First-principles data

[vdW-DF3-opt2] α-ThC2 (C2/c): unit cell volume (Z = 4) = 184.3 Å³
[EAM (force field)] MoCo2Ni (I-4m2): unit cell volume (Z = 2) = 97.29 Å³, volume per atom = 12.16 Å³